Ba₄Pt in #221 | WC | volume of the conventional unit cell (5 atoms): 243.8 Å³
VNbO4 in P21 | DFT (r2SCAN) | cell volume: 132.5 Å³ | number of atoms in the cell: 12
TaVO₅ in #6 | MACE-MPA-0 (machine-learned potential) | cell volume V (7 atoms): 92.45 Å³
Pb₄S₂SeTe in #6 | optB88-vdW | conventional cell volume: 255.8 Å³ | number of formula units Z: 1
1T-NbTe₂ | r2SCAN+D3(BJ) | unit-cell volume (Z = 1): 80.43 Å³
Cs2Rb3KTa2O8 in R3 | DFT (r2SCAN) | unit cell volume (hexagonal axes): 3433 Å³ | number of formula units Z: 9
ZnCd3Te4 in R3m | rev-vdW-DF2 | conventional cell volume (hexagonal axes): 826.6 Å³ | number of formula units Z: 3
MgSn in #187 | hybrid DFT (HSE06) | cell volume: 48.75 Å³ | number of atoms in the cell: 2 | volume per atom: 24.37 Å³
P4SeS in P-1 | PET-MAD-S 1.6+D3(BJ) (machine-learned potential) | cell volume V: 241.8 Å³ | number of formula units Z: 2 | volume per atom: 20.15 Å³
InAlGa3P3As2 in Cm | hybrid DFT (HSE06) | unit-cell volume: 447.1 Å³ | number of formula units Z: 2
In₅GaAs₃Sb₃ in #6 | DFT (PBEsol) | volume of the unit cell (Z = 1): 364.7 Å³
Ti₂Nb₃CN₄ in #187 | PET-OMat-S (machine-learned potential) | volume of the unit cell: 108.0 Å³ | number of atoms in the cell: 10 | volume per atom: 10.80 Å³
Mg₅RhHg in #12 | DFT (r2SCAN) | volume of the unit cell: 281.1 Å³ | number of formula units Z: 2
Ba₂GdInSe₅ in #36 | DFT (PBEsol) | cell volume V: 1046 Å³ | number of formula units Z: 4 | volume per atom: 29.06 Å³
LaPtGa2Al in Imm2 | DFT (r2SCAN) | unit-cell volume (Z = 2): 200.5 Å³
Na₃BiSe₄ in #217 | DFT-LDA | unit cell volume (16 atoms): 388.8 Å³